Within PET-OMAD-S (machine-learned potential), ZnBa2 [I4/mmm, #139] is found to have a formation energy of -0.09 eV/atom.

SnAsN [P21/c, #14] was studied in r²SCAN+rVV10, where its formation energy equals 0.03 eV/atom.

Ga2Al5N7 [Imm2] was studied in r2SCAN, where its formation energy equals -1.33 eV/atom.

Sr6As3P [Cm, #8] was studied in PET-OMAD-S (machine-learned potential), where its formation energy equals -1.10 eV/atom.